DFT results

Calculations on LiTiRuGa in F-43m with r²SCAN (remark: the magnetic order is undecided) yield a total magnetic moment of 0.6 μB/formula unit.

Calculations on monoclinic Mg$_2$Ti(CN$_2$)N$_2$ in P2/c with r2SCAN+rVV10 yield a total magnetic moment of 0.00 μB/formula unit.

Calculations on Nb4V12BeSiB8 in P4/mcc with r²SCAN yield a total magnetic moment of 0.00 μB/formula unit.

Calculations on monoclinic LiCuP$_2$O$_6$ in C2/c with r²SCAN yield a total magnetic moment of 0.00 μB/formula unit.

Calculations on orthorhombic Ir$_4$Cd$_2$B$_3$ in Amm2 with r2SCAN+rVV10 yield a total magnetic moment of 0.00 μB/formula unit.

With r²SCAN, we obtain for orthorhombic Pt$_4$Ge$_5$ in Pmn2$_1$ a total magnetic moment of 0.00 μB/formula unit.

Calculations on Ce$_2$Zr$_2$O$_7$ pyrochlore with r2SCAN+U yield a total magnetic moment of 2.00 μB/formula unit.

With r²SCAN, we obtain for hexagonal Ca$_2$MgNi$_3$N$_3$ in P$\bar{6}$2m a total magnetic moment of 0.00 μB/formula unit.